Computed values

- double perovskite Sr2AlNbO6, point defect Mg(Al), optimal growth conditions for forming the defect: r2SCAN with HSE06 band edges (remark: further charges may be stable) formation energy for EF in the middle of the band gap -0.15 eV
- arsenopyrite FeAsS, point defect H(i), optimal growth conditions for forming the defect: r2SCAN with HSE06 band edges formation energy for EF in the middle of the band gap 1.48 eV